Calculated properties

With r2SCAN, we obtain for HfTi15Zn8N8 (space group P3m1, #156) a length of lattice vector a of 6.038 Å and a c of 13.34 Å.
With WC, we obtain for Lu6InPbC2 (space group P4/mmm, #123) (1/1 SL) a DOS within ~0.4 eV of EF of 0.291 states/eV per atom.